{"compound": "CuGe2Sb3", "space_group": "Cm, No. 8", "method": "GGA-PBEsol", "unit-cell volume (12 atoms) [Å³]": 328.8, "volume per atom [Å³]": 27.40}
{"compound": "Pb2ZrTiO6", "space_group": "R3m, No. 160", "method": "GGA-PBE", "unit cell volume (hexagonal axes, 30 atoms) [Å³]": 416.0}
{"compound": "SrPtCd2", "space_group": "Cmcm, No. 63", "method": "r²SCAN", "unit cell volume (16 atoms) [Å³]": 384.2, "volume per atom [Å³]": 24.01}
{"compound": "Sr3O2I2", "space_group": "C2/m, No. 12", "method": "r2SCAN+rVV10", "volume of the unit cell (14 atoms) [Å³]": 390.6}
{"compound": "Tl2DyCuCl6", "space_group": "Fm-3m", "method": "GGA-PBEsol", "volume of the conventional unit cell (40 atoms) [Å³]": 1025}
{"compound": "Pb2ZrSnO6", "space_group": "R3m, No. 160", "method": "DFT-LDA", "unit cell volume (hexagonal axes) [Å³]": 414.6, "number of formula units Z": 3}
{"compound": "RbKTl2S2", "space_group": "Pm", "method": "GGA-PBEsol", "unit-cell volume (6 atoms) [Å³]": 192.6}
{"compound": "NaCaYF6", "space_group": "P3, No. 143", "method": "GGA-PBEsol", "volume of the unit cell (9 atoms) [Å³]": 108.4, "volume per atom [Å³]": 12.04}
{"compound": "Sb2Te5", "space_group": "C2/m, No. 12", "method": "rVV10", "unit cell volume (14 atoms) [Å³]": 517.6}
{"compound": "CdMg2ZnSe4", "space_group": "P-42m, No. 111", "method": "WC", "conventional cell volume [Å³]": 210.4, "number of atoms in the cell": 8}
{"compound": "ZrTiPdSi3", "space_group": "Amm2", "method": "GGA-PBEsol", "unit cell volume [Å³]": 187.8, "number of atoms in the cell": 12}
{"compound": "Bi2O3", "space_group": "Pnma, No. 62", "method": "r2SCAN+D4", "unit cell volume (20 atoms) [Å³]": 337.8}
{"compound": "Fe2(C2O4)(HPO4)2·4H2O", "space_group": "P2_1/c, No. 14", "method": "r2SCAN+U+rVV10", "unit cell volume [Å³]": 600.3, "number of formula units Z": 2}
{"compound": "Hf3ZrTi4Pd4", "space_group": "I4mm", "method": "r²SCAN", "unit-cell volume [Å³]": 425.1, "number of formula units Z": 2, "volume per atom [Å³]": 17.71}
{"compound": "RbSe", "space_group": "P-62m, No. 189", "method": "HSE", "conventional cell volume (12 atoms) [Å³]": 479.2}
{"compound": "Na2ZnSnSe4", "space_group": "I-42m, No. 121", "method": "HSE", "conventional cell volume [Å³]": 391.3, "number of atoms in the cell": 16, "volume per atom [Å³]": 24.46}
{"compound": "PdBr4", "space_group": "Cmmm, No. 65", "method": "rev-vdW-DF2", "unit cell volume (Z = 2) [Å³]": 260.7}
{"compound": "SrVF5", "space_group": "P2_1/c, No. 14", "method": "r2SCAN+U", "cell volume V (Z = 8) [Å³]": 750.4}
{"compound": "Ga2AlAs3", "space_group": "Imm2, No. 44", "method": "PET-MAD-S 1.6 (machine-learned potential)", "unit-cell volume (Z = 2) [Å³]": 274.3}
{"compound": "InGa5P6", "space_group": "Cm, No. 8", "method": "GGA-PBEsol", "conventional cell volume [Å³]": 502.0, "number of atoms in the cell": 24}
{"compound": "wurtzite GaN", "method": "optB88-vdW", "volume of the conventional unit cell (Z = 2) [Å³]": 47.47, "volume per atom [Å³]": 11.87}
{"compound": "Ga3AlAs3Sb", "space_group": "P3m1", "method": "GFN1-xTB (tight binding)", "unit cell volume (8 atoms) [Å³]": 196.3, "volume per atom [Å³]": 24.53}
{"compound": "Mg3Pt2In", "space_group": "Fd-3m, No. 227", "method": "r²SCAN", "cell volume V [Å³]": 1814, "number of atoms in the cell": 96}
{"compound": "In2Ga3BAl2P8", "space_group": "Pm", "method": "PET-MAD-S 1.6 (machine-learned potential)", "cell volume V [Å³]": 325.7, "number of atoms in the cell": 16}